Simulation summary

Calculations on ZnInAlTe4 (space group #10) with hybrid DFT (HSE06) yield a computed least direct gap of 1.26 eV.
Calculations on LiPbP3O9 (space group #2) with r²SCAN shifted to the HSE06 gap yield a refractive index at 589 nm (at 52° from a) of 1.71, a refractive index at 589 nm (at 39° from a) of 1.73 and a refractive index at 589 nm (at 47° from b) of 1.75.
Calculations on Ga on In's site in In3GaN4 (space group Cm) (site 2a at 0 0 0, in equilibrium with the phases into which the crystal would decompose) with r²SCAN with HSE06 band edges yield a formation energy with Fermi level at valence band top (charge 0) of 0.01 eV.
Calculations on In3Sn(100) surface (space group #139) (film 4.7 angstroms in thickness) with hybrid DFT (HSE06) yield a work function of 4.10 eV.
Calculations on NbMoCN (space group #187) with PET-OMat-S (machine-learned potential) yield a lowest optical phonon at the zone centre (negative if imaginary) of 108.9 cm⁻¹.
Calculations on HfCrNb2C4 (space group #12) (non-spin-polarized) with DFT (PBEsol) yield a computed band gap of 0.00 eV.
Calculations on Ba2IrZnN (space group #123) ([110] axis strained by +2%, remaining dimensions unchanged) with DFT (r2SCAN) yield a lowest optical phonon at the zone centre (negative if imaginary) of 32.46 cm⁻¹.
Calculations on Cs2TcBr4Cl2 (space group C2/m) with r²SCAN+rVV10 yield an energy above hull of 33 meV/atom, a cohesive energy of 3.34 eV/atom and a density of 4.37 g/cm³.